Calculated properties

r²SCAN with HSE06 band edges predicts that a zirconium dopant on a neodymium site (Zr_Nd) in Na₅Nd₄Si₄O₁₆F [I-4] (remark: further charges may be stable) has a unpaired electrons outside 4f shells (charge +1) of 0.00 and a unpaired electrons outside 4f shells (charge 0) of 1.

r²SCAN with HSE06 band edges gives Pr vacancy in PrInO3 [Pnma] a unpaired electrons outside 4f shells (charge +3) of 0.00, a unpaired electrons outside 4f shells (charge +1) of 0.00, a unpaired electrons outside 4f shells (charge -2) of 1 and a unpaired electrons outside 4f shells (charge -3) of 0.00.